DFT results

## tetragonal GdInRh2 (P4/mmm)
r²SCAN results
mean Bader charge (Gd): 1.45 e
mean Bader charge (Rh): -0.89 e
mean Bader charge (In): 0.33 e

## TiAgIn2 (P4/mmm)
r²SCAN results
mean Bader charge (Ti): 0.85 e
mean Bader charge (Ag): -0.26 e
mean Bader charge (In): -0.29 e